DFT results

| crystal | space group | method | result |
|---|---|---|---|
| InGe | Pm-3m | MACE-MPA-0 (machine-learned potential) | conventional cell volume 45.96 Å³; number of atoms in the cell 2 |
| IrIn2O6 | Pnnm | DFT-PBEsol | conventional cell volume (18 atoms) 237.6 Å³ |
| In2Se5 | I4/m | DFT (LDA) | conventional cell volume 356.6 Å³; number of formula units Z 2 |
| Ga2AlAs3 | P3m1 | PET-OMat-S+D3(BJ) (machine-learned potential) | conventional cell volume (Z = 2) 274.6 Å³ |
| TiSiGe | #43 | MACE-MPA-0 (machine-learned potential) | conventional cell volume 360.5 Å³; number of formula units Z 8 |
| CdZnTe2 | #160 | DFT-PBE | conventional cell volume (hexagonal axes, 12 atoms) 390.3 Å³ |
| Ti6Ru9Sn4 | I-4 | DFT-r2SCAN | conventional cell volume (38 atoms) 597.4 Å³ |
| Sc2Rh5ZnB2 | #127 | r2SCAN+rVV10 | conventional cell volume (20 atoms) 259.2 Å³ |
| Ba5RhBr5 | #12 | r2SCAN+rVV10 | conventional cell volume (22 atoms) 884.6 Å³; volume per atom 40.21 Å³ |
| Ag6Pd | #148 | DFT-r2SCAN | conventional cell volume (hexagonal axes) 354.3 Å³; number of formula units Z 3; volume per atom 16.87 Å³ |
| K2Sb2SSe3 | #1 | DFT-r2SCAN | conventional cell volume 261.7 Å³; number of atoms in the cell 8 |
| SrYAgS3 | #12 | r2SCAN+rVV10 | conventional cell volume 558.7 Å³; number of formula units Z 4 |
| TiTaVC2 | #160 | DFT-PBE | conventional cell volume (hexagonal axes, 15 atoms) 175.5 Å³ |
| NpPu2F8 | C2/m | r2SCAN+U | conventional cell volume 305.4 Å³; number of atoms in the cell 22 |
| AgSiP | #160 | DFT-r2SCAN | conventional cell volume (hexagonal axes, 9 atoms) 185.4 Å³ |
| C6H12N2O7P2 | P-1 | r2SCAN+rVV10 | conventional cell volume 523.2 Å³; number of atoms in the cell 58; volume per atom 9.020 Å³ |